Computed values

r²SCAN+rVV10 predicts that KLi2Sb (#225) has a density of 3.16 g/cm³, an energy above competing phases of 57 meV/atom and a cohesive energy of 2.37 eV/atom.
r²SCAN+U gives MgSnVF6 (#163) an electrons per atom (filled shells, F 2p) of 5.7 and a band centre from the valence band top (filled shells, F 2p) of -6.36 eV.